Within GGA-PBE, titanium dioxide(B) in C2/m, #12 is found to have a volume of the unit cell (Z = 8) of 293.3 Å³.